First-principles data

Kr in P63/mmc, under 3 GPa pressure
functional: HSE06+BSE
ground-state direct-exciton binding energy: 1.025 eV
energy of the first bright exciton: 7.906 eV
n(589 nm) with excitonic effects: 1.622
measured: Kr (solid, Fm-3m) at ambient pressure: exciton binding energy = 1.5 eV (Frenkel exciton, gap minus lowest exciton energy), refractive index = 1.346 (at 546.1 nm, solid at the triple point)

Mg5TiIr6 in Immm
functional: r²SCAN
reflectance at 450 nm: 51 %
reflectance at 550 nm: 52 %
reflectance at 633 nm: 49 %
reflectance at 650 nm: 48 %

Sr2Si5N8 in Pmn21
functional: r²SCAN
max. thickness-shear k²: 0.2 %
thin-film piezo coefficient e31f (max.): 0.16 C m⁻²
energy harvesting figure of merit in the optimum orientation: 0.2 GPa

Ti4Se3S in C2
functional: r²SCAN
Hill shear modulus: 89.73 GPa
polycrystalline Young's modulus (Hill): 218.7 GPa
polycrystalline Poisson's ratio ν (Hill average): 0.218
vL (polycrystal): 6.562 km s⁻¹
transverse elastic wave velocity in the polycrystal: 3.939 km s⁻¹
elastic Debye temperature θD: 509.3 K

Bi2MgSe4 in Fd-3m
functional: r2SCAN+rVV10
E_above_hull: 56 meV atom⁻¹
cohesive energy: 3.21 eV atom⁻¹
calculated density: 6.14 g/cm³
energy of formation including the spin-orbit interaction: -0.590 eV atom⁻¹

ZnSnAs2 in R3m, at T = 300 K
functional: r2SCAN+rVV10
100 × F_cubic/F_harmonic at classical thermal displacements: 18
percent of heat-carrying phonon scattering due to four-phonon processes: 12
wave-like tunneling share of κL in percent: 0.00

FeWN2 in P63/mmc, (0001) facet, terminated by a half layer of Fe over N
functional: r²SCAN
scalar surface stress ½ Tr f (positive if tensile): 0.7 N/m

YLu3Zn2In2 in I4mm
functional: SevenNet-l3i5 (machine-learned potential)
remark: doubtful: it relaxed to a cell whose proportions differ from the given one's by over 8%
Hill shear modulus: 15.47 GPa
polycrystalline Young's modulus (Hill): 42.78 GPa
maximum zone-centre vibrational frequency of the computational cell: 135.9 cm⁻¹
alloy formation enthalpy from the P4/mmm parent compounds Y2ZnIn and Lu2ZnIn: 1.452 meV atom⁻¹
polycrystalline Poisson's ratio ν (Hill average): 0.383
vL (polycrystal): 3.093 km s⁻¹

crystalline Zr3NbN4 on top of a-HfO2, interfacial oxygen 7 nm⁻²
functional: r²SCAN
remark: a learned potential made the glass
workfunction of the detached gate metal: 4.951 eV

HgZnSe2 in Pna21, at T = 300 K
functional: r2SCAN+rVV10
median mean free path (MFP) of heat-conducting phonons: 13 nm
median speed of heat-carrying phonons: 1.4 km s⁻¹
median relaxation time of heat-carrying phonons: 8.1 ps

Ba3Hf2O7 in I4/mmm, +0.75% isotropic strain within the (100) plane
functional: r²SCAN
remark: without LO-TO splitting
maximum zone-center phonon frequency (no LO-TO splitting): 656 cm⁻¹

Pt7AlSn2 in I4/mmm
functional: r²SCAN
⟨V_Bader⟩(Pt): 19.8 Å^3
⟨V_Bader⟩(Al): 5.0 Å^3
⟨V_Bader⟩(Sn): 15.7 Å^3

K2MnCl4Br2 in I4/mmm, +2.4% isotropic strain within the (001) plane
functional: r2SCAN+SOC
theoretical bandgap: 0.68 eV

CeCu2Cl6 in R3
functional: r2SCAN + spin-orbit coupling
hole-band spin splitting: 30 meV
conduction-band spin splitting: 2 meV

La4Ag3 in I4/mmm
functional: r²SCAN
shear modulus μ: 17.6 GPa
modulus of elasticity in tension: 45.5 GPa
negative ratio of transverse to axial strain: 0.29
calculated density: 7.03 g/cm³
bulk modulus: 37.0 GPa
elastic anisotropy index Aᵁ: 0.64

Ce2OsRhAs2O2 in P-4m2
functional: HSE06
max. abs. magnetic moment per Ce atom (within atomic spheres): 0.92 Bohr magnetons